With PBEsol+SOC, we obtain for SrPt5 (space group P6/mmm) a maximum phonon energy of 29 meV. Calculations on ZnIn2Sn (space group P4/mmm) with r2SCAN yield an intensity reflection coefficient at 450 nm of 89 %, an intensity reflection coefficient at 550 nm of 88 %, an intensity reflection coefficient at 633 nm of 86 % and an intensity reflection coefficient at 650 nm of 86 %. With HSE06, we obtain for a substitutional antimony impurity at the aluminum site (Sb(Al)) in aluminum nitride (AlN) (remark: further charges may be stable) a (2+/0) thermodynamic transition level above the valence band edge of 3.24 eV, a (2+/0) thermodynamic transition level below the conduction band edge of 2.36 eV, a (0/2-) thermodynamic transition level above the valence band edge of 4.78 eV and a (0/2-) thermodynamic transition level below the conduction band edge of 0.82 eV. Calculations on Sc2PtCuAl4 (space group Amm2) with r2SCAN yield an Im ε_inter at ħω = 3 eV of 13 and an Im ε_inter at ħω = 5 eV of 12.